Compound, Symmetry, Case, Theory, Phonon thermal conductivity for a grain size of 100 nm [W/mK], Isochoric volumetric heat capacity [MJ/(m³ K)]
ferrous dihydrogen pyrophosphate, C2/c, at 600 kelvin, r²SCAN+U, 1.8, 3.09